Calculated properties

## Mg3VO6 (space group R-3)
r2SCAN results
net spin moment: 0.10 μ_B/atom

## double perovskite Sr2FeIrO6 (space group C2/m)
r2SCAN+U results
net spin moment: 0.70 μ_B/atom

## Cr2W3O12 (space group Pbcn)
r2SCAN results
net spin moment: 0.00 μ_B/atom

## K3Ni4Ta3O17 (space group P3m1)
r2SCAN results
net spin moment: 0.00 μ_B/atom

## BaSiF6 (space group R-3m)
r2SCAN results
net spin moment: 0.00 μ_B/atom

## La2MgMoO6 (space group P21/c)
r2SCAN+U results
net spin moment: 0.00 μ_B/atom

## Ba2Pd5Sn3 (space group Ibam)
r2SCAN results
net spin moment: 0.00 μ_B/atom

## cubic In2Ge2O7
r2SCAN results
net spin moment: 0.00 μ_B/atom